Computed values

* Sc₄PdIn₃ [P4/mmm, tetragonal], point defect W_Sc (12-fold site), W doping level: 6.25%: MGGAC density of states within about 0.4 eV of the Fermi level 0.712 states/eV per atom
* LaCoNiAs2 [P4/nmm]: r2SCAN meta-GGA density 8.05 g/cm³, energy above competing phases 39 meV/atom, cohesive energy 4.64 eV/atom, states at Fermi level 0.50 per eV per atom
* HfRuPtGa [I4̄m2, tetragonal]: r2SCAN meta-GGA resistivity times mean free path along worst axis 90.8 ×10⁻¹⁶ Ω m²
* PbCrNbO6 [P-31c]: r²SCAN+U shifted to the HSE06 gap refractive index at long wavelengths 2.48, electronic permittivity 6.15, refractive index at 589 nm 2.90, birefringence at long wavelengths 0.069, birefringence at 589 nm 0.055, onset of direct absorption at 1 per μm 2.14 eV
* Ta₂RhAu [P4/mmm, tetragonal]: BLYP density of states within about 0.4 eV of the Fermi level 0.735 states/eV per atom, energy of mixing from TaRh and TaAu in the P4/mmm structure -1.460 meV/atom
* SrIBr (strontium bromoiodide) [Pnma, orthorhombic]: r²SCAN+rVV10 density 4.41 g/cm³, energy above competing phases 65 meV/atom, cohesive energy 3.77 eV/atom
* alpha-Al2O3 [R-3c], at 600 K: r2SCAN meta-GGA lattice thermal conductivity 16 W/(m K), isotopically pure lattice thermal conductivity 16 W/(m K), lattice thermal conductivity in 100 nm grains 12 W/(m K), lattice thermal diffusivity 3.6 mm²/s, isochoric heat capacity 4.29 MJ/(m³ K), heat capacity weighted anharmonic linewidth percent of frequency 1.8
* SrTaIr (100) surface [P4/nmm, tetragonal], 9.0-Å-thick slab: DFT (PBEsol) density of states within about 0.2 eV of the Fermi level 1.192 states/eV per atom
* RbK₂TbV₂O₈ (0001) surface [P3̄m1, trigonal], half a layer of Rb termination above O, from the bulk band edges: HSE06 hybrid DFT (remark: 4f levels left out) surface ionization energy 6.99 eV
* Ca3Al3NbSi2O14 [P321]: r2SCAN meta-GGA electron mass (along c) 1.3 m_e
* Hf₂Se₃S₃ [Pm, monoclinic]: r²SCAN+rVV10 and r²SCAN (remark: signs depend on the cell's orientation) piezoelectric strain coefficient (d11) 2.5 pC/N, piezoelectric strain coefficient (d12) -0.1 pC/N, piezoelectric strain coefficient (d13) -0.8 pC/N, piezoelectric strain coefficient (d15) 1.2 pC/N, piezoelectric strain coefficient (d24) 2.5 pC/N, piezoelectric strain coefficient (d26) 0.0 pC/N
* La3NiIr [C2/m]: r2SCAN meta-GGA mean Bader charge (La) 1.10 e, mean Bader charge (Ni) -1.35 e, mean Bader charge (Ir) -1.96 e